Calculated properties

MnCu2Ga [No. 216] was studied in DFT-PBEsol, where its total energy with respect to the Fm-3m structure equals 9.33 meV/atom and its Poisson's ratio (Voigt–Reuss–Hill average) equals 0.386.